DFT-r2SCAN run on GaMg3Sb3 (space group P2/m) finished: atomic volume = 29.6 Å^3/atom
r2SCAN+U run on Co5Na2O10 (space group P-1), element: Na finished: binding energy averaged over all Na atoms in the crystal = 4.41 eV per atom, average open-circuit voltage (OCV) for full sodium removal = 4.41 V, (V_filled − V_empty)/V_empty for Na insertion = 20.8 %, energy above the convex hull of competing phases for the host emptied of all sodium = 187 meV atom⁻¹
DFT-r2SCAN run on FeYB4 (space group Pbam) (remark: the magnetic order is undecided) finished: largest atomic magnetic moment = 1.63 Bohr magnetons, net magnetization = 0.30 T, magnitude of the spin polarization at the Fermi level = 33 %, energy by which FM order is favored over the best competing order = 0.0 meV per magnetic atom
DFT-PBE run on AgI (space group Fm-3m) finished: theoretical band-gap energy = 0.72 eV; vs experimental value: AgI (phase not stated): band gap 2.8 eV (direct)
r2SCAN+rVV10 run on Ir2SrSi2 (space group I4/mmm) finished: hyperbolic bandwidth = 0.00 eV, chroma √(a*² + b*²) = 10, CIE L* = 71, a* = -4, color coordinate b* = 9, minimum plasma energy over polarizations = 3.78 eV
DFT-PBE run on NbTiN2 (space group P-6m2) finished: ΔEf = -1.27 eV per atom
DFT-PBEsol run on Al2GaPAs2 (space group Cm) finished: bulk elastic modulus = 76 GPa
DFT-HSE06 run on WBaK2O5 (space group Imm2) finished: theoretical band-gap energy = 4.49 eV
r2SCAN+rVV10 run on K3H9B2 (space group P-3m1) finished: ρ = 1.33 g/cc, energy relative to competing phases = 13 meV atom⁻¹, cohesive energy (E_coh) = 3.03 eV per atom
SevenNet-0 (machine-learned potential) run on W2MoC3 (space group P-6m2) finished: bulk elastic modulus = 382 GPa
PBE+U run on VCrCoO5 (space group C2/c) finished: ΔEf = -2.09 eV per atom
PET-OMAD-S (machine-learned potential) run on PtSeTe (space group P3m1) finished: atomic volume = 22.0 Å^3/atom
PET-OMat-S (machine-learned potential) run on Ga2Ni2Lu (space group I4/mmm) finished: lowest ω_opt(Γ) (< 0 if imaginary) = 87.43 1/cm
r2SCAN+rVV10 run on Ag2GaSe2I (space group Cc) finished: ρ = 6.14 g/cc, energy relative to competing phases = 54 meV atom⁻¹, cohesive energy (E_coh) = 3.08 eV per atom
DFT-PBEsol run on L12 Pt3Ga (space group Pm-3m) finished: average DOS within approximately ±0.2 eV of the Fermi level = 0.621 states/eV per atom, avg. Fermi velocity vF = 3.584 10⁵ m/s
DFT (LDA) run on Ti3BPb (space group Pm-3m), on the lattice of Sc3BPb finished: magnetic moment per atom = 0.00 μ_B/atom
DFT-PBE run on Al3NiPtCo (space group C2/m) finished: magnetic moment per atom = 0.09 μ_B/atom
DFT-PBE run on Na2MnZnSb2 (space group P-4m2) finished: hole effective mass mh* harmonically averaged over directions = 0.212 mₑ, largest atomic spin magnetic moment = 3.801 Bohr magnetons
r2SCAN+rVV10 run on Au7MgSb (space group Amm2) finished: bulk elastic modulus = 121 GPa
r2SCAN+D3(BJ) run on 2H-SnS2, -1% (0001) biaxial strain finished: electron effective mass = 0.42 mₑ
r2SCAN+rVV10 run on InZn2NaTe4 (space group I-42m) (remark: without LO-TO splitting) finished: highest optical phonon frequency at Γ = 216 1/cm
DFT-r2SCAN run on Ta2MoH2 (space group Imm2) finished: magnetic moment per atom = 0.00 μ_B/atom
DFT-r2SCAN run on Al2BeO4 (space group P63mc) finished: ΔEf = -3.20 eV per atom; vs experimental value: Al2BeO4 (orthorhombic, Pnma): formation enthalpy -2299 kJ/mol, or -3.404 eV/atom
DFT-r2SCAN run on MgLi2 (space group I4/mmm) finished: ΔEf = -0.03 eV per atom